cubic tungstic oxide, +1.2% equibiaxial strain in (111) by DD-PBE0 -> calculated electronic band gap 1.5 eV [experiment: WO3 (P21/c): band gap 2.7 eV (n-type)]
AgScO2 (P63/mmc, No. 194) by r2SCAN with spin–orbit coupling -> energy separation of the spin-split valence bands 0.00 meV, linear spin-splitting coefficient for holes 0.00 eV Å, spin splitting of the conduction band 0.00 meV, conduction band spin splitting parameter α_c 0.00 eV Å